Task: estimate the SevenNet-0 (machine-learned potential) result for Nb2IrPd [P4/mmm, #123].
Answer: lowest optical-branch frequency at the BZ center (negative for an imaginary mode) 68.77 1/cm

Task: estimate the PBEsol result for Sc2Ti2ReIn [P4/mmm, #123] (remark: the magnetic order is undecided).
Answer: maximum local magnetic moment 0.34 μB, μ_0M_s 0.00 T, abs((N_↑ − N_↓)/(N_↑ + N_↓)) at E_F 0.00 % and E(lowest non-FM order) − E(FM) -3 meV per magnetic atom

Task: estimate the vdW-DF-C09 result for Pb2HgS3 [Immm, #71].
Answer: cell volume per atom 24.4 Å³/atom

Task: estimate the r2SCAN result for CaCuGeO4·H2O [P2_1/c, #14] (T/K = 300).
Answer: median phonon mean free path for heat conduction 36 nm, median v_g of heat-carrying phonons 3.0 km/s and median lifetime of heat-carrying phonons 11 ps

Q: What does r2SCAN give for Ba3RhC4 [C2/m, #12]?
A: The volume-normalized absorption cross section of a small nanosphere in water (400–700 nm) is 20 μm²/μm³ and the volume-normalized absorption cross section of a small nanosphere in water (700–1350 nm) is 5.3 μm²/μm³.

Q: What does r2SCAN give for Sr2WO5 [C2/c, #15]?
A: The V_zz(Sr) is 8.67 ×10²¹ V/m², the strontium electric field gradient (EFG) asymmetry parameter is 0.17, the absolute value of the nuclear quadrupole coupling constant of strontium is 63.9 MHz, the highest Sr NQR frequency is 10.6 MHz, the V_zz(W) is 34.9 ×10²¹ V/m² and the tungsten electric field gradient (EFG) asymmetry parameter is 0.56.

Task: estimate the r2SCAN result for Tb3Co2Ge4 [C2/m].
Answer: stiffness matrix element C44 53.6 GPa, stiffness matrix element C55 53.0 GPa, stiffness matrix element C66 80.2 GPa, stiffness matrix element C15 10.5 GPa, stiffness matrix element C25 9.0 GPa and stiffness matrix element C35 -16.3 GPa

Task: estimate the r2SCAN result for PdCu5Zn2 [Pbam].
Answer: bare Drude plasma energy 6.33 eV, minimum principal-axis bare plasma energy ħω_p,min 5.88 eV, lowest plasmon frequency 10.27 eV, plasmonic figure of merit −ε′/ε″ at 633 nm 1.3, solar-weighted absorptance of an optically thick sample 23 % and daylight transmission at 10 nm thickness 36 %

Task: estimate the BEEF-vdW result for Ta3As [Pm-3n, #223] (in the V3As lattice) (remark: without LO-TO splitting).
Answer: highest-frequency Γ mode without LO–TO splitting 350 1/cm

Q: What does r2SCAN give for BaIn2O4 [P2_1/m, #11] (T/K = 300)?
A: The phonon thermal conductivity in the a direction inside one 100 nm grain is 5.4 W/(m·K), the κ_L ∥ b (within one 100 nm grain) is 4.4 W/(m·K) and the lattice thermal conductivity κ_L of an individual 100 nm crystallite along the c axis is 2.4 W/(m·K).

Task: estimate the r2SCAN result for SnF3 [Fm-3m].
Answer: modulus of rigidity (G) 15.4 GPa, modulus of elasticity 42.4 GPa, Poisson's ratio 0.37, crystallographic density D_x 3.54 g/cm^3, bulk modulus B 54.7 GPa and universal anisotropy 13

Q: What does r2SCAN give for Mg3Pt5 [Pbam]?
A: The shortest Mg–Pt bond length is 2.70 Å.